formula & space group & case & functional & remark & E_f [eV] \\
\hline
trigonal Ca3STe2 & P-3m1 & point defect Ca_i^0, 24-atom cell, from the pure elements & HSE06 hybrid DFT & doubtful: it includes the strain energy of another functional's geometry & 4.28 \\
Ca14Si19 & R-3c & neutral Si vacancy, site 12c at 0 0 0.15, Si-rich & r2SCAN meta-GGA & - & 0.96 \\
tetragonal Sc-Ir-Ga compound Sc5Ir4Ga & P4/mmm & point defect Sc_Ir^0 (site 1 of 2), 40-atom cell, from the pure elements & PET-OMat-S+D3(BJ) (machine-learned potential) & - & 2.50 \\
triclinic Fe-Rh-Ni compound Fe4Rh4Ni5 & P-1 & point defect Vac_Fe^0, 26-atom cell, from the pure elements & DFT (PBEsol) & - & 1.83 \\